With r2SCAN+rVV10, we obtain for amorphous B–Si–Al–O–N (25 at.% B, 7.4 at.% Si, 6.7 at.% Al, 57.8 at.% O and 3 at.% N) (remark: a learned potential made the glass) a vibrational entropy at 300 K of 1.61 k_B per atom and a zero-point energy of 119 meV/atom.

Calculations on RuRh5Ga6 in Immm with r2SCAN yield an energy above hull of 0.0 meV/atom, a cohesive energy of 4.91 eV/atom, a states at Fermi level of 0.17 per eV per atom, an unenhanced Sommerfeld coefficient of 4.8 mJ/(mol K²) and a density of 10.6 g/cm³.

With r2SCAN+rVV10, quasi-harmonic to first order, at constant pressure, with the electrons' part, if any, we obtain for cubic CdTe a heat capacity at constant pressure at 300 K by r2SCAN of 48.8 J/(mol K). Measurements on it find a heat capacity of 50.4 J/(mol K) (300 K).

Calculations on GeSe in R$\bar{3}$m with r2SCAN+rVV10 yield an isochoric heat capacity (50 K) of 18.6 J/(mol K), an isochoric heat capacity (100 K) of 35.6 J/(mol K), an isochoric heat capacity (200 K) of 45.4 J/(mol K), an isochoric heat capacity (298 K) of 47.8 J/(mol K), an isochoric heat capacity (600 K) of 49.4 J/(mol K) and an isochoric heat capacity (1000 K) of 49.6 J/(mol K). When GeSe (Pnma) is measured, the heat capacity is 49.9 J/(mol K) (298 K).

With PBEsol+DMFT, we obtain for Cr$_2$Hf$_2$C$_3$ in C2/m an electronic heat capacity coefficient γ of 13.125 mJ/(mol K²).

Calculations on Rb$_2$NaMoF$_6$ in Fm$\bar{3}$m with r2SCAN+U yield a vibrational entropy (50 K) of 40 J/(mol K), a vibrational entropy (100 K) of 115 J/(mol K), a vibrational entropy (200 K) of 235 J/(mol K), a vibrational entropy (298 K) of 319 J/(mol K), a vibrational entropy (600 K) of 483 J/(mol K) and a vibrational entropy (1000 K) of 608 J/(mol K).

Calculations on B2 PdZn in Pm$\bar{3}$m with r2SCAN yield an energy above hull of 11 meV/atom, a cohesive energy of 3.37 eV/atom, a states at Fermi level of 0.39 per eV per atom, an unenhanced Sommerfeld coefficient of 1.82 mJ/(mol K²) and a density of 10.25 g/cm³.

With r2SCAN, we obtain for Sr2Au4Zn3Sn in P-4m2 an energy above hull of 27 meV/atom, a cohesive energy of 3.06 eV/atom, a states at Fermi level of 0.35 per eV per atom, an unenhanced Sommerfeld coefficient of 8.2 mJ/(mol K²), a density of 9.60 g/cm³ and a formation energy with spin-orbit coupling of -0.574 eV/atom.

With PBEsol+DMFT, we obtain for V$_2$WB$_6$(10$\bar{1}$0) surface in P6/mmm (4.5 Å film) an electronic heat capacity coefficient γ of 7.830 mJ/(mol K²).

With r2SCAN, we obtain for Cu-doped PdSn$_2$ (Cu on 2/8 Pd sites) a volume change on forming from the elements of -5.65 %, a heat of formation of -0.306 eV/atom and an energy above competing phases of 0.018 eV/atom.

With r2SCAN, we obtain for Sr$_2$ZnRuO$_6$ in P2$_1$/c an energy above hull of 10 meV/atom, a cohesive energy of 4.91 eV/atom, a states at Fermi level of 0.47 per eV per atom, an unenhanced Sommerfeld coefficient of 11.1 mJ/(mol K²) and a density of 5.94 g/cm³.

With r2SCAN+rVV10, we obtain for amorphous AsTeSe (atomic ratio As:Te:Se = 5:49:46) (remark: a learned potential made the glass) a vibrational entropy at 300 K of 5.79 k_B per atom and a zero-point energy of 19.9 meV/atom.

With r2SCAN, we obtain for Ca$_3$Ag$_3$Sb$_2$As in P$\bar{6}$2m an energy above hull of 23 meV/atom, a cohesive energy of 3.35 eV/atom, a states at Fermi level of 0.004 per eV per atom, an unenhanced Sommerfeld coefficient of 0.081 mJ/(mol K²), a density of 5.91 g/cm³ and a formation energy with spin-orbit coupling of -0.818 eV/atom.

Calculations on Y$_2$TaO$_5$ in C2/m with PET-MAD, harmonic, on a structure that the potential relaxed and DFT didn't yield a ratio of the lowest phonon gap's upper edge to its lower (1 if there is no gap) by a learned potential of 1, a zero-point energy by a learned potential of 61.9 meV per atom and a vibrational entropy at 298 K by a learned potential of 157.6 J/(mol K).

With PBEsol+DMFT, we obtain for NdNi4Sn in Cmmm an electronic heat capacity coefficient γ of 15.900 mJ/(mol K²).

Calculations on Nb2Ru in P-3m1 with r2SCAN yield an energy above hull of 0.0 meV/atom, a cohesive energy of 6.66 eV/atom, a states at Fermi level of 0.42 per eV per atom, an unenhanced Sommerfeld coefficient of 3.00 mJ/(mol K²) and a density of 9.71 g/cm³.

Calculations on TaAl$_7$ in Fm$\bar{3}$m with r2SCAN yield an energy above hull of 124 meV/atom, a cohesive energy of 4.20 eV/atom, a states at Fermi level of 0.52 per eV per atom, an unenhanced Sommerfeld coefficient of 9.84 mJ/(mol K²), a density of 4.80 g/cm³ and a formation energy with spin-orbit coupling of -0.059 eV/atom.

With PBEsol+DMFT, we obtain for Ir$_5$Co in P$\bar{6}$2m (remark: not the ground state) an electronic heat capacity coefficient γ of 23.664 mJ/(mol K²).

With r2SCAN, we obtain for Fe4Rh3Pd2 in C2/m an energy above hull of 104 meV/atom, a cohesive energy of 4.90 eV/atom, a states at Fermi level of 0.66 per eV per atom, an unenhanced Sommerfeld coefficient of 13.86 mJ/(mol K²) and a density of 10.03 g/cm³.

Calculations on Nd(HCO$_2$)$_3$ in R3m with r2SCAN yield a vibrational entropy (50 K) of 13 J/(mol K), a vibrational entropy (100 K) of 56 J/(mol K), a vibrational entropy (200 K) of 140 J/(mol K), a vibrational entropy (298 K) of 205 J/(mol K), a vibrational entropy (600 K) of 348 J/(mol K) and a vibrational entropy (1000 K) of 478 J/(mol K).

Calculations on ZrW$_2$CrC$_4$ in R3m with PBEsol+DMFT yield an electronic heat capacity coefficient γ of 40.552 mJ/(mol K²).

Calculations on MgInGaSe$_4$ in I$\bar{4}$ with r2SCAN+rVV10 yield a vibrational entropy (50 K) of 38.5 J/(mol K), a vibrational entropy (100 K) of 98.7 J/(mol K), a vibrational entropy (200 K) of 191.8 J/(mol K), a vibrational entropy (298 K) of 255.5 J/(mol K), a vibrational entropy (600 K) of 373.1 J/(mol K) and a vibrational entropy (1000 K) of 462.0 J/(mol K).

With r2SCAN+rVV10, we obtain for RbTmS$_2$ in R$\bar{3}$m a vibrational entropy (50 K) of 18.0 J/(mol K), a vibrational entropy (100 K) of 51.6 J/(mol K), a vibrational entropy (200 K) of 105.2 J/(mol K), a vibrational entropy (298 K) of 141.2 J/(mol K), a vibrational entropy (600 K) of 208.8 J/(mol K) and a vibrational entropy (1000 K) of 259.2 J/(mol K).

Calculations on Ru$_3$Ir$_2$Co$_2$ in R$\bar{3}$m with PBEsol+DMFT yield an electronic heat capacity coefficient γ of 36.127 mJ/(mol K²).